First-principles data

* Mn24Pd5 (C2): r2SCAN meta-GGA volume of the unit cell (Z = 2) 833.5 Å³
* Hf3Co4Ge2Si2 (Immm): r2SCAN meta-GGA volume of the unit cell (22 atoms) 310.2 Å³, volume per atom 14.10 Å³
* GdNi$_{2}$Ge$_{2}$ (I4/mmm, tetragonal): PET-OMat-S (machine-learned potential) volume of the unit cell (Z = 2) 164.5 Å³
* RbAmS$_{4}$ (P4/nbm, tetragonal): r²SCAN+rVV10 volume of the unit cell (12 atoms) 294.6 Å³
* ZnSe (Cmc21): r2SCAN meta-GGA volume of the unit cell 182.1 Å³, number of atoms in the cell 8
* ReMnGe2 (P21/c): r2SCAN meta-GGA volume of the unit cell (Z = 4) 247.0 Å³
* Ti$_{4}$Rh$_{5}$Ni (P4/mmm, tetragonal): GGA-PBEsol volume of the unit cell (Z = 1) 139.8 Å³
* Sr2Ni3AgSb4 (P-4m2): r2SCAN meta-GGA volume of the unit cell 218.2 Å³, number of atoms in the cell 10, volume per atom 21.82 Å³